Simulation summary

* Ba6Y2Ti4O17 in P63/mmc: r2SCAN (remark: has imaginary modes) most imaginary phonon frequency -70 cm⁻¹, phonon cut-off frequency ν_max 894 cm⁻¹
* tetragonal CuF6MgNi in P42nm: r2SCAN+U (remark: has imaginary modes) most imaginary phonon frequency -18 cm⁻¹, phonon cut-off frequency ν_max 582 cm⁻¹, ωLO,max at Γ 582 cm⁻¹
* orthorhombic Ba4BiO8Sb in Cmmm: r2SCAN (remark: has imaginary modes) most imaginary phonon frequency -84 cm⁻¹, phonon cut-off frequency ν_max 696 cm⁻¹
* orthorhombic F2O3WZn in Cmcm: r2SCAN (remark: has imaginary modes) most imaginary phonon frequency -32 cm⁻¹, phonon cut-off frequency ν_max 1058 cm⁻¹, ωLO,max at Γ 1058 cm⁻¹
* cubic Ir2NZr4 in Fd-3m: r2SCAN (remark: has imaginary modes) most imaginary phonon frequency -58 cm⁻¹, phonon cut-off frequency ν_max 477 cm⁻¹
* stannite Ag2CdSe4Sn: r2SCAN+rVV10 (remark: has imaginary modes) most imaginary phonon frequency -13 cm⁻¹